Simulation summary

[r2SCAN+rVV10] Ba2Ni2Cu in R-3m, rhombohedral, (0001) surface plane, Ba termination above Ni: surface energy per unit area = 0.32 J/m²
[r²SCAN] CaZrGeO5 in P-1, triclinic, (10-2) surface plane, O termination above O and O: surface energy per unit area = 1.02 J/m²
[r²SCAN] PbCu2O2 in C2/c, monoclinic, (001) surface plane: surface energy per unit area = 0.68 J/m²
[r²SCAN] Hf2TiN3 in P-3m1, trigonal, (01-13) surface plane: surface energy per unit area = 1.86 J/m²
[r²SCAN] MnCo2Al4 in R-3m, rhombohedral, (10-11) surface plane, Al termination above Co, Al and Mn: surface energy per unit area = 2.18 J/m²
[r²SCAN] cubic Laves phase GdNi2, (311) surface plane: surface energy per unit area = 1.54 J/m²
[r²SCAN] orthorhombic Mn2B in Fddd, orthorhombic, (115) surface plane: surface energy per unit area = 2.79 J/m²
[r²SCAN] ScGe2 in Cmcm, (010) surface, ending in half a plane of Ge over Sc: surface energy per unit area = 1.10 J/m²
[r²SCAN] Nd5Pd2Bi in I4/mcm, tetragonal, (102) surface plane: surface energy per unit area = 0.91 J/m²
[SCAN+rVV10] BaAuBiSe3 in P21/m, monoclinic, (010) surface plane, d_slab = 8.5 Å (remark: doubtful: it includes the strain energy of another functional's geometry): surface energy per unit area = 0.32 J/m²
[r²SCAN] Ir2B3 in P63/mmc, (10-11) surface, ending in B over B and IrB: surface energy per unit area = 1.89 J/m²
[r²SCAN] Li3Pd4Sb in I4/mmm, tetragonal, (103) surface plane: surface energy per unit area = 1.07 J/m²
[r²SCAN] KAsO3 in P-1, triclinic, (101) surface plane: surface energy per unit area = 0.23 J/m²
[r²SCAN] CuAl2S4 in Fd-3m, cubic, (110) surface plane: surface energy per unit area = 0.53 J/m²
[PBEsol] eta2-CuAl, (20-1) surface plane: surface energy per unit area = 1.57 J/m²
[r²SCAN] aeschynite-type CaNb2O6, (201) surface plane: surface energy per unit area = 0.83 J/m²